B2 Pd1 Pt6 Sr3 [No. 166] / r2SCAN meta-GGA / interband imaginary permittivity ε″ at 3 eV: 11 / interband imaginary permittivity ε″ at 5 eV: 6.0
NbRu2Zn [P4/mmm] / r2SCAN meta-GGA / DOS at EF: 0.42 per eV per atom
FeCo3 [P4/mmm] / r2SCAN meta-GGA / nearest-neighbour spacing d(Co–Co): 2.46 Å / nearest-neighbour spacing d(Fe–Fe): 2.47 Å
Ba1 O6 Si2 Sn1 [No. 63], 119Sn Mössbauer resonance / r2SCAN meta-GGA / chemical isomer shift of tin relative to SnO2 or CaSnO3: 2.86 mm/s / Sn Mössbauer ΔEQ: 1.19 mm/s / zz component of the Sn electric-field-gradient tensor in its principal axis system: -14.3 ×10²¹ V/m² / asymmetry parameter of the electric field gradient at Sn: 0.05
LaCuMgSe3 [P21/m] / HSE06 + SOC / σ/τ (undoped, 900 K): 0.00060 ×10¹⁸ per Ω m s
antiperovskite Fe3PtN, Fe–Pt antisite pair, charge: 0 / r2SCAN meta-GGA / total energy change on exchanging the positions of two nearby atoms: 1.87 eV
Al4 N1 P2 Sb1 [No. 115], (110)-plane biaxial strain: -1.6% / DFT (PBEsol) (remark: without LO-TO splitting) / highest phonon wavenumber at q = 0 (without LO–TO splitting): 483 1/cm
Co3 La2 Sn5 [No. 72] / r2SCAN meta-GGA / first-neighbor distance r(Co–Sn): 2.49 Å / first-neighbor distance r(La–Sn): 3.18 Å
Cu1 Ga1 Mn1 Se3 [No. 8] / r2SCAN meta-GGA / bulk/shear modulus ratio: 2.70 / longitudinal sound velocity: 4.26 km/s / shear wave velocity: 2.12 km/s / Debye sound velocity vD: 2.38 km/s / TD: 250 K / minimal lattice thermal conductivity (k_min): 0.59 W/mK
Cl5 Cs2 F1 Ru1 [No. 107] / r2SCAN+rVV10 / convex hull distance ΔE_hull: 11 meV per atom / energy of cohesion: 3.52 eV per atom / D_calc: 3.69 g/cm^3
Hf1 Ru1 Zr4 [No. 12] / r2SCAN meta-GGA / DOS at the Fermi level (SOC included): 0.66 per eV per atom / E_coh (SOC): 5.96 eV per atom
Ba2 O6 Sn1 Ta1 [No. 123] / SevenNet-l3i5 (machine-learned potential) / heat of formation: -2.5 eV per atom
I3 Ir1 [No. 148] / r2SCAN+rVV10 / convex hull distance ΔE_hull: 0.0 meV per atom / energy of cohesion: 3.18 eV per atom / D_calc: 7.26 g/cm^3 / ΔEf with SOC: -0.167 eV per atom [measured: I3 Ir1 (monoclinic, C2/m): density 7.4 g/cm³]
Ge1 Mn3 Na3 O8 [No. 12] / r2SCAN+U / saturation magnetisation μ_0M_s: 0.28 T
Mn3 Ni2 O8 [No. 12], O_i defect / r2SCAN+U / binding energy of an extra oxygen atom to the host lattice: -2.04 eV / volume occupied by a single inserted O atom: 9.2 Å3 / Δμ_tot of the cell upon incorporation of a single O atom: 0.00 μB / abs(ΔV) for one added O atom: 9.23 Å3
Ni1 Ti1 W2 [No. 131] / r2SCAN meta-GGA / net magnetization: 0.0 μ_B/atom